## cubic Mg3NF3(100) deposited on monoclinic As2Se3(010)
r²SCAN+rVV10 results
interface separation energy: 0.444 J/m^2
d_min (film–substrate): 2.83 Å
interfacial dipole: -0.413 eV